First-principles data

r2SCAN+U gives LiFe2F6 in P42nm a volume of the unit cell (Z = 2) of 202.1 Å³ and a volume per atom of 11.23 Å³.